Computed values

[r²SCAN] ordered HfSb0.5As0.5 [P6_3/mmc, No. 194]: per-atom electron population of the occupied As(4s) states = 1.4, occupied As 4s band center relative to the Fermi level = -12.47 eV, per-atom electron population of the occupied As(4p) states = 3.7, occupied As 4p band center relative to the Fermi level = -4.50 eV
[r2SCAN+U] PuTiO5 [C2/m, No. 12]: per-atom electron population of the occupied O(2p) states = 4.6, VBM-referenced center of mass of the occupied O 2p partial DOS = -2.53 eV
[r²SCAN] Pd5AuIn6 [Cmmm, No. 65]: per-atom electron population of the occupied Pd(4d) states = 9.4, occupied Pd 4d band center relative to the Fermi level = -3.32 eV, per-atom electron population of the occupied Au(5d) states = 9.6, occupied Au 5d band center relative to the Fermi level = -5.37 eV, per-atom electron population of the occupied In(5s) states = 1.0, occupied In 5s band center relative to the Fermi level = -6.72 eV
[r²SCAN] LaAgGa6 [P4/mmm, No. 123]: per-atom electron population of the occupied La(5d) states = 2.1, occupied La 5d band center relative to the Fermi level = -2.75 eV, per-atom electron population of the occupied La(4f) states = 0.2, occupied La 4f band center relative to the Fermi level = -1.44 eV, per-atom electron population of the occupied Ag(4d) states = 9.6, occupied Ag 4d band center relative to the Fermi level = -6.04 eV
[r²SCAN] BiNbNiSe3 [P2_1/m, No. 11]: per-atom electron population of the occupied Bi(6s) states = 1.9, occupied Bi 6s band center relative to the Fermi level = -11.08 eV, per-atom electron population of the occupied Bi(6p) states = 2.8, occupied Bi 6p band center relative to the Fermi level = -2.86 eV, per-atom electron population of the occupied Ni(3d) states = 8.8, occupied Ni 3d band center relative to the Fermi level = -2.02 eV
[r²SCAN] Zr6AsS2 [Pnnm, No. 58]: per-atom electron population of the occupied Zr(4d) states = 3.2, occupied Zr 4d band center relative to the Fermi level = -1.96 eV, per-atom electron population of the occupied As(4s) states = 1.5, occupied As 4s band center relative to the Fermi level = -11.97 eV, per-atom electron population of the occupied As(4p) states = 3.7, occupied As 4p band center relative to the Fermi level = -4.10 eV
[r²SCAN] Mg2CuGa2 [C2/m, No. 12]: per-atom electron population of the occupied Cu(3d) states = 9.7, occupied Cu 3d band center relative to the Fermi level = -3.64 eV, per-atom electron population of the occupied Ga(4s) states = 1.5, occupied Ga 4s band center relative to the Fermi level = -6.49 eV, per-atom electron population of the occupied Ga(4p) states = 3.0, occupied Ga 4p band center relative to the Fermi level = -2.94 eV
[r2SCAN+U] CrTa2O5N [Cm, No. 8]: per-atom electron population of the occupied Cr(3d) states = 4.1, VBM-referenced center of mass of the occupied Cr 3d partial DOS = -2.29 eV, per-atom electron population of the occupied Ta(5d) states = 2.3, VBM-referenced center of mass of the occupied Ta 5d partial DOS = -4.47 eV, per-atom electron population of the occupied O(2p) states = 4.9, VBM-referenced center of mass of the occupied O 2p partial DOS = -3.69 eV